- a-HfO2 covered by crystalline Mo3ZrC4, interfacial oxygen 7 nm⁻²: r2SCAN (remark: a learned potential made the glass; this method failed its lab check) gate electrode EWF 4.480 eV